r2SCAN + SOC run on cubic GeTe (Fm-3m), holes (remark: The undoped crystal's own electrons and holes change the coefficient by 10 μV/K or more up to 10¹⁸ per cm³ at 300 K, up to 10¹⁹ at 600 K and up to 10²⁰ at 900 K, and the second set's often at heavier doping and lower temperature too. Those values hang on the gap, and on giving electrons and holes the same relaxation time. r2SCAN can close a real gap. HSE06 gives these bands a gap of 0.29 eV) finished: highest power factor over relaxation time (with a coefficient of at least 100 microvolt per K, 300 K) = 56 ×10¹⁰ W/(m K² s)
r²SCAN run on FeAu5 (P-62m) finished: site moments (Fe) = 3.39 μB
r²SCAN run on AgAu6 (P4/mmm) finished: mean Bader charge (Ag) = 0.31 e, mean Bader charge (Au) = -0.05 e
r2SCAN with HSE06 band edges run on Ba2CaUO6 (C2/m), K on Ba's site, in the growth that favours it most (remark: further charges may be stable) finished: formation energy with Fermi level in mid gap = 0.02 eV
r2SCAN+rVV10 run on orthorhombic InGaN2(100) [wurtzite (11-20)]/loellingite FeAs2(010) interface finished: work of separation = 1.59 J/m², shortest distance across = 1.86 Å, interface dipole = 0.32 eV
vdW-DF3-opt2 run on (11-20)-oriented CoLiRb2Cl6 surface (P-3m1, No. 164), 13.7 Å slab (remark: doubtful: it includes the strain energy of another functional's geometry) finished: surface energy = 0.3 J/m²
HSE06 run on C (Fd-3m), vacancy of C next to interstitial H (remark: v_C–H_i(-3) may not be converged) finished: binding energy (positive if they attract) (v_C(-2) + H_i(-1) → v_C–H_i(-3)) = 5.03 eV
r²SCAN run on IrNi4Ca2Sb3 (P-4m2, No. 115), 121Sb Mössbauer effect finished: mean isomer shift against InSb = 1.97 mm/s
HSE06 + SOC run on interface of InAs0.125P0.875 with In0.875Al0.125P, (001) orientation, at the in-plane lattice constant of InP finished: electron barrier from the first layer into the second = 0.225 eV, hole barrier from the first layer into the second = 0.114 eV, calculated first layer's gap = 1.234 eV, calculated second layer's gap = 1.573 eV
HSE06@PBE run on InAl2As3 (Imm2) finished: calculated band gap = 1.8 eV
r²SCAN run on Ir2BaGe2 (I4/mmm, No. 139) finished: resistivity times mean free path along worst axis = 41.3 ×10⁻¹⁶ Ω m²
HSE06 run on AuAsO2 (C2, No. 5) finished: calculated band gap = 2.3 eV
r²SCAN run on Sc4MgRu3 (P4/mmm) finished: unscreened plasma energy of free electrons = 5.15 eV, least unscreened plasma energy over polarisations = 4.88 eV, lowest plasmon = 11.37 eV, sunlight absorbed by an opaque piece = 43 %, daylight through a 10 nm film = 30 %, width of hyperbolic range = 0.00 eV
r2SCAN + SOC run on Al2GeTe (I-42d, No. 122), electron carriers finished: Seebeck coefficient at 900 K (doping 1e+18 per cm³) = -636 μV/K, Seebeck coefficient at 900 K (doping 1e+19 per cm³) = -442 μV/K, Seebeck coefficient at 900 K (doping 1e+20 per cm³) = -251 μV/K, Seebeck coefficient at 900 K (doping 1e+21 per cm³) = -106 μV/K
r2SCAN+rVV10, against HSE06's band edges run on Ag2CdSiTeSe3 (Cm), interstitial Ga finished: defect's deepest level, from the nearer band edge = 0.09 eV
r²SCAN run on Al3Pd2Sc2 (C2/m, No. 12) finished: colour CIELAB (L*) = 77, colour CIELAB (a*) = 3, colour CIELAB (b*) = 4, colour CIELAB (C*) = 5
r²SCAN run on Ga5CuSc6 (Cmmm, No. 65) finished: mean interband ε2 from 800 to 2500 nm = 22
rVV10 run on ScGeSbSe4 (R3m, No. 160) finished: lowest optical phonon at the zone centre (negative if imaginary) = 36.57 cm⁻¹
r²SCAN run on MgP2O6 (magnesium metaphosphate) (C2/c, No. 15), (1 1 0) surface plane, O termination above P finished: filled surface states above valence top = 1.24 eV, tensile surface stress averaged over directions = 0.9 N/m
r²SCAN run on RhTiHf (P4/nmm, No. 129) finished: quadrupole coupling size (Ti) = 4.96 MHz, highest NQR line (Ti) = 1.06 MHz, field gradient Vzz (Rh) = -0.92 ×10²¹ V/m², field gradient's asymmetry (Rh) = 0.00
r2SCAN+U+rVV10 run on MnFr3Cl5 (I4/mcm, No. 140) finished: net magnetic moment = 0.6 μB per atom
r²SCAN run on InZr2Sc3 (Pmc21, No. 26) finished: mean Bader charge (Sc) = 1.12 e, mean Bader charge (Zr) = -0.76 e, mean Bader charge (In) = -1.83 e
r2SCAN+rVV10 run on C12H8FN3 (P-1) finished: elastic constant (C44) = 2.6 GPa, elastic constant (C55) = 10.6 GPa, elastic constant (C66) = 4.8 GPa, elastic constant (C14) = 0.7 GPa, elastic constant (C15) = 2.3 GPa, elastic constant (C16) = 1.7 GPa
BEEF-vdW run on Al3MoTi4 (P4/mmm, No. 123) finished: density of states within about 0.4 eV of the Fermi level = 0.817 states/eV per atom